Computed values

1. monoclinic Ti<sub>2</sub>Mo<sub>3</sub>Si<sub>4</sub> (P2<sub>1</sub>/c): r2SCAN cohesive energy of the solid 5.57 eV atom⁻¹, density of states at the Fermi energy 0.66 per eV per atom, bare linear specific-heat coefficient γ<sub>b</sub> 13.95 mJ/(mol K²), mass density 6.24 g/cm³
2. orthorhombic MgIn<sub>14</sub>Bi (Amm2): r2SCAN cohesive energy of the solid 2.35 eV atom⁻¹, density of states at the Fermi energy 0.41 per eV per atom, bare linear specific-heat coefficient γ<sub>b</sub> 15.4 mJ/(mol K²), mass density 7.22 g/cm³, E<sub>form</sub> (SOC) 0.001 eV atom⁻¹
3. orthorhombic Cr<sub>5</sub>CoRh<sub>6</sub> (Immm): r2SCAN cohesive energy of the solid 4.69 eV atom⁻¹, density of states at the Fermi energy 0.87 per eV per atom, bare linear specific-heat coefficient γ<sub>b</sub> 24.6 mJ/(mol K²), mass density 9.71 g/cm³
4. tetragonal HfAuGa<sub>2</sub> (P4/mmm): r2SCAN cohesive energy of the solid 4.32 eV atom⁻¹, density of states at the Fermi energy 0.32 per eV per atom, bare linear specific-heat coefficient γ<sub>b</sub> 3.00 mJ/(mol K²), mass density 12.47 g/cm³, E<sub>form</sub> (SOC) -0.466 eV atom⁻¹
5. hexagonal KSn<sub>2</sub> (P6<sub>3</sub>/mmc): r2SCAN cohesive energy of the solid 2.67 eV atom⁻¹, density of states at the Fermi energy 0.39 per eV per atom, bare linear specific-heat coefficient γ<sub>b</sub> 2.73 mJ/(mol K²), mass density 4.91 g/cm³, E<sub>form</sub> (SOC) -0.214 eV atom⁻¹
6. rhombohedral MgIn<sub>8</sub>Ga<sub>6</sub> (R-3): r2SCAN cohesive energy of the solid 2.48 eV atom⁻¹, density of states at the Fermi energy 0.41 per eV per atom, bare linear specific-heat coefficient γ<sub>b</sub> 14.5 mJ/(mol K²), mass density 6.25 g/cm³
7. tetragonal MgIn<sub>6</sub>Sn (P4/mmm): r2SCAN cohesive energy of the solid 2.42 eV atom⁻¹, density of states at the Fermi energy 0.47 per eV per atom, bare linear specific-heat coefficient γ<sub>b</sub> 8.88 mJ/(mol K²), mass density 6.78 g/cm³, E<sub>form</sub> (SOC) 0.000 eV atom⁻¹
8. hexagonal Yb<sub>2</sub>Fe<sub>12</sub>P<sub>7</sub> (P-6): r2SCAN cohesive energy of the solid 4.52 eV atom⁻¹, density of states at the Fermi energy 0.58 per eV per atom, bare linear specific-heat coefficient γ<sub>b</sub> 28.8 mJ/(mol K²), mass density 7.56 g/cm³, E<sub>form</sub> (SOC) -0.542 eV atom⁻¹
9. TaVAl (Imma): r2SCAN cohesive energy of the solid 5.66 eV atom⁻¹, density of states at the Fermi energy 0.65 per eV per atom, bare linear specific-heat coefficient γ<sub>b</sub> 4.62 mJ/(mol K²), mass density 9.29 g/cm³, E<sub>form</sub> (SOC) -0.257 eV atom⁻¹
10. InSn (P21/m): r2SCAN cohesive energy of the solid 2.76 eV atom⁻¹, density of states at the Fermi energy 0.48 per eV per atom, bare linear specific-heat coefficient γ<sub>b</sub> 2.26 mJ/(mol K²), mass density 7.13 g/cm³, E<sub>form</sub> (SOC) 0.066 eV atom⁻¹
11. hexagonal Ba<sub>7</sub>Ca<sub>2</sub> (P-62m): r2SCAN cohesive energy of the solid 2.02 eV atom⁻¹, density of states at the Fermi energy 0.91 per eV per atom, bare linear specific-heat coefficient γ<sub>b</sub> 19.26 mJ/(mol K²), mass density 3.13 g/cm³
12. tetragonal Mg<sub>2</sub>ZnIn<sub>8</sub> (P4/mmm): r2SCAN cohesive energy of the solid 2.22 eV atom⁻¹, density of states at the Fermi energy 0.39 per eV per atom, bare linear specific-heat coefficient γ<sub>b</sub> 10.2 mJ/(mol K²), mass density 6.45 g/cm³
13. tetragonal ordered Mg<sub>0.75</sub>Zn<sub>0.25</sub>In<sub>3</sub> (P4/mmm): r2SCAN cohesive energy of the solid 2.24 eV atom⁻¹, density of states at the Fermi energy 0.35 per eV per atom, bare linear specific-heat coefficient γ<sub>b</sub> 3.32 mJ/(mol K²), mass density 6.54 g/cm³
14. trigonal WI<sub>6</sub> (P-31m): r2SCAN+rVV10 cohesive energy of the solid 2.54 eV atom⁻¹, density of states at the Fermi energy 0.06 per eV per atom, bare linear specific-heat coefficient γ<sub>b</sub> 1.05 mJ/(mol K²), mass density 6.16 g/cm³, E<sub>form</sub> (SOC) -0.097 eV atom⁻¹
15. rhombohedral Ba<sub>2</sub>Sr<sub>6</sub>Ca<sub>3</sub> (R-3m): r2SCAN cohesive energy of the solid 1.90 eV atom⁻¹, density of states at the Fermi energy 0.77 per eV per atom, bare linear specific-heat coefficient γ<sub>b</sub> 20.1 mJ/(mol K²), mass density 2.54 g/cm³
16. rhombohedral Ba<sub>6</sub>Ca<sub>7</sub> (R-3m): r2SCAN cohesive energy of the solid 2.07 eV atom⁻¹, density of states at the Fermi energy 0.70 per eV per atom, bare linear specific-heat coefficient γ<sub>b</sub> 21.4 mJ/(mol K²), mass density 2.53 g/cm³
17. tetragonal TiNbMn<sub>2</sub> (P4/mmm): r2SCAN cohesive energy of the solid 4.44 eV atom⁻¹, density of states at the Fermi energy 0.50 per eV per atom, bare linear specific-heat coefficient γ<sub>b</sub> 4.68 mJ/(mol K²), mass density 7.58 g/cm³
18. CrMnRh2 (Cmmm): r2SCAN cohesive energy of the solid 4.69 eV atom⁻¹, density of states at the Fermi energy 0.87 per eV per atom, bare linear specific-heat coefficient γ<sub>b</sub> 8.24 mJ/(mol K²), mass density 9.55 g/cm³
19. C14 YbRu<sub>2</sub>: r2SCAN cohesive energy of the solid 5.07 eV atom⁻¹, density of states at the Fermi energy 1.71 per eV per atom, bare linear specific-heat coefficient γ<sub>b</sub> 12.12 mJ/(mol K²), mass density 12.04 g/cm³, E<sub>form</sub> (SOC) -0.234 eV atom⁻¹
20. La5Y6Sc (C2/m): r2SCAN cohesive energy of the solid 3.98 eV atom⁻¹, density of states at the Fermi energy 1.00 per eV per atom, bare linear specific-heat coefficient γ<sub>b</sub> 28.2 mJ/(mol K²), mass density 5.07 g/cm³
21. tetragonal CoPd<sub>7</sub> (I4/mmm): r2SCAN cohesive energy of the solid 4.19 eV atom⁻¹, density of states at the Fermi energy 1.01 per eV per atom, bare linear specific-heat coefficient γ<sub>b</sub> 19.04 mJ/(mol K²), mass density 11.43 g/cm³
22. monoclinic V<sub>2</sub>W<sub>2</sub>Al (C2/m): r2SCAN cohesive energy of the solid 5.89 eV atom⁻¹, density of states at the Fermi energy 0.57 per eV per atom, bare linear specific-heat coefficient γ<sub>b</sub> 6.75 mJ/(mol K²), mass density 11.2 g/cm³, E<sub>form</sub> (SOC) -0.103 eV atom⁻¹
23. triclinic In<sub>5</sub>Ga<sub>2</sub>Sn (P-1): r2SCAN cohesive energy of the solid 2.55 eV atom⁻¹, density of states at the Fermi energy 0.41 per eV per atom, bare linear specific-heat coefficient γ<sub>b</sub> 7.76 mJ/(mol K²), mass density 6.93 g/cm³, E<sub>form</sub> (SOC) 0.061 eV atom⁻¹
24. In5Ga2 (P-1): r2SCAN cohesive energy of the solid 2.48 eV atom⁻¹, density of states at the Fermi energy 0.38 per eV per atom, bare linear specific-heat coefficient γ<sub>b</sub> 6.30 mJ/(mol K²), mass density 6.75 g/cm³
25. Tl3AgTe2Se6 (C2/m): r2SCAN+rVV10 cohesive energy of the solid 2.83 eV atom⁻¹, density of states at the Fermi energy 0.009 per eV per atom, bare linear specific-heat coefficient γ<sub>b</sub> 0.2 mJ/(mol K²), mass density 7.43 g/cm³, E<sub>form</sub> (SOC) -0.176 eV atom⁻¹
26. In6GaSn (P-1): r2SCAN cohesive energy of the solid 2.52 eV atom⁻¹, density of states at the Fermi energy 0.42 per eV per atom, bare linear specific-heat coefficient γ<sub>b</sub> 7.92 mJ/(mol K²), mass density 7.03 g/cm³, E<sub>form</sub> (SOC) 0.042 eV atom⁻¹
27. rhombohedral Cs<sub>4</sub>NaNp<sub>3</sub>Se<sub>8</sub> (R-3m): r2SCAN+rVV10 cohesive energy of the solid 4.18 eV atom⁻¹, density of states at the Fermi energy 0.31 per eV per atom, bare linear specific-heat coefficient γ<sub>b</sub> 11.7 mJ/(mol K²), mass density 5.95 g/cm³, E<sub>form</sub> (SOC) -1.626 eV atom⁻¹
28. orthorhombic Cm<sub>4</sub>Rh<sub>3</sub>Cu (Pmm2): r2SCAN cohesive energy of the solid 5.05 eV atom⁻¹, density of states at the Fermi energy 0.58 per eV per atom, bare linear specific-heat coefficient γ<sub>b</sub> 1.64 ×10⁻⁴ k_B/K per atom, mass density 12.95 g/cm³, net magnetic moment 0.00 μB per formula unit, E<sub>form</sub> (SOC) -0.651 eV atom⁻¹
29. orthorhombic CaIn<sub>5</sub> (Cmmm): r2SCAN cohesive energy of the solid 2.61 eV atom⁻¹, density of states at the Fermi energy 0.40 per eV per atom, bare linear specific-heat coefficient γ<sub>b</sub> 5.70 mJ/(mol K²), mass density 6.52 g/cm³
30. tetragonal V<sub>2</sub>WAl (P4/mmm): r2SCAN cohesive energy of the solid 5.41 eV atom⁻¹, density of states at the Fermi energy 0.56 per eV per atom, bare linear specific-heat coefficient γ<sub>b</sub> 5.32 mJ/(mol K²), mass density 8.91 g/cm³, E<sub>form</sub> (SOC) -0.172 eV atom⁻¹
31. tetragonal YAsS (I4/mmm): r2SCAN cohesive energy of the solid 5.08 eV atom⁻¹, density of states at the Fermi energy 0.08 per eV per atom, bare linear specific-heat coefficient γ<sub>b</sub> 0.60 mJ/(mol K²), mass density 5.22 g/cm³
32. monoclinic Hf<sub>4</sub>Zn<sub>2</sub>In<sub>5</sub> (P2/m): r2SCAN cohesive energy of the solid 3.93 eV atom⁻¹, density of states at the Fermi energy 0.26 per eV per atom, bare linear specific-heat coefficient γ<sub>b</sub> 6.8 mJ/(mol K²), mass density 10.52 g/cm³, E<sub>form</sub> (SOC) -0.262 eV atom⁻¹